r2SCAN gives YGeSb (space group Cmcm) a N(EF) with SOC of 0.26 per eV per atom. r2SCAN gives tetragonal Ba2MgPt3Ge4 (barium magnesium platinum germanide) (space group P-4m2) a N(EF) with SOC of 0.49 per eV per atom. r2SCAN+rVV10 gives BaInBi3 (space group Pmn21) a N(EF) with SOC of 0.52 per eV per atom. r2SCAN+rVV10 predicts that trigonal BiIrS2 (bismuth iridium sulfide) (space group P3m1) has a N(EF) with SOC of 0.19 per eV per atom.